Crystal	Space group	Theory	Elastic stiffness C11 [GPa]	Elastic stiffness C12 [GPa]	Elastic stiffness C13 [GPa]	Elastic stiffness C33 [GPa]	Elastic stiffness C44 [GPa]	Elastic stiffness C66 [GPa]
BaGaGeZn$_2$	I4mm	r²SCAN	102	28.5	40.5	88.2	52.1	36.3